Computed values

MnV3B2 [Amm2] by r2SCAN → atomic volume 10.3 Å³/atom